{"compound": "La3GdO4Br4", "space_group": "P4mm", "method": "DFT-r2SCAN", "calculated min. direct gap [eV]": 4.12}